Computed values

We ran HSE on scandium chromite (ScCrO3) (space group P2_13) and found that its computed band gap is 4.5 eV.